Simulation summary

Q: What does optPBE-vdW give for rhombohedral FeInF6 (No. 166) (remark: not the ground state)?
A: The conventional cell volume (hexagonal axes, 24 atoms) is 277.3 Å³.

Q: What does PBE give for trigonal PtOTe (No. 156)?
A: The conventional cell volume (Z = 1) is 51.89 Å³.

Task: estimate the WC result for Pb3Sn (C2/m).
Answer: conventional cell volume 236.7 Å³ and number of formula units Z 2

Task: estimate the PBE result for Co2Pd (I4/mmm).
Answer: conventional cell volume (Z = 2) 74.97 Å³

Task: estimate the AM05 result for hcp Hf.
Answer: conventional cell volume 43.10 Å³, number of atoms in the cell 2 and volume per atom 21.55 Å³

Task: estimate the PBEsol result for trigonal Sr3P2 (No. 164).
Answer: conventional cell volume (5 atoms) 147.2 Å³

Task: estimate the MACE-MPA-0 (machine-learned potential) result for YTiO2S (P4/mmm).
Answer: conventional cell volume 73.23 Å³ and number of atoms in the cell 5

Task: estimate the EAM (force field) result for L21 TaNi2Al.
Answer: conventional cell volume 219.1 Å³, number of atoms in the cell 16 and volume per atom 13.69 Å³

Q: What does r2SCAN give for PrPd2H2 (P6/mmm)?
A: The conventional cell volume is 68.55 Å³ and the number of atoms in the cell is 5.

Q: What does r2SCAN+rVV10 give for B2 RuAl (No. 221)?
A: The conventional cell volume (Z = 1) is 26.36 Å³.

Task: estimate the PBEsol result for tetragonal Zr2Ag (No. 139).
Answer: conventional cell volume 123.4 Å³, number of atoms in the cell 6 and volume per atom 20.56 Å³

Task: estimate the PBEsol result for alpha-cristobalite SiO2 (No. 96) (remark: doubtful).
Answer: conventional cell volume 175.4 Å³, number of formula units Z 4 and volume per atom 14.61 Å³